Calculated properties

[DFT (r2SCAN)] triclinic Al23B8N32Sn in P1, #1: total spin moment per formula unit = 0.00 μB
[DFT (r2SCAN)] hexagonal Fe2NaNi3 in P6/mmm, #191: total spin moment per formula unit = 7.90 μB